Sn₂MnSr₃O₉ in No. 164, (01-11) slab, top layer Sr₃O₃, then MnSn₂O₆, from the bulk band edges; r²SCAN+U; valence band maximum below the vacuum level 4.40 eV